* orthorhombic CsAu3Ga2 (space group No. 62): r²SCAN total spin moment 0.00 μB/formula unit
* ScNi3 (space group Pm-3m): r²SCAN total spin moment 0.62 μB/formula unit
* orthorhombic BaWS4 (space group No. 62): r²SCAN total spin moment 0.00 μB/formula unit
* CaZr2N3 (space group P-3m1): r²SCAN total spin moment 0.00 μB/formula unit
* tetragonal In2SbP (space group No. 122): HSE06 total spin moment 0.00 μB/formula unit
* rhombohedral La6WO12 (space group No. 148): r2SCAN+rVV10 total spin moment 0.00 μB/formula unit
* cubic ZrNbMn2 (space group No. 225): r²SCAN (remark: another spin order may be lower) total spin moment 0.55 μB/formula unit
* double perovskite Ca2MgTeO6: r2SCAN+rVV10 total spin moment 0.00 μB/formula unit
* tetragonal CaMn2Sb2 (space group No. 139): r2SCAN+rVV10 total spin moment 0.00 μB/formula unit
* MgZr2In5 (space group I4/mmm): r²SCAN total spin moment 0.00 μB/formula unit